crystal & space group & method & theoretical density [g/cm^3] & mean NN distance [Å] & unit-cell parameter a [Å] & c [Å] & mean distance between the tungsten site and the 12 closest atoms [Å] \\
\hline
hexagonal ZrWCrC & P-6m2, #187 & DFT (r2SCAN) & 10.29 & 2.267 & 2.955 & 14.48 & 2.944 \\